Calculations on a S-on-Si antisite defect (S_Si) in olivine-type Ca2SiS4 (in the growth that favours it most) with r2SCAN with HSE06 band edges yield a formation energy with Fermi level in mid gap of 2.32 eV.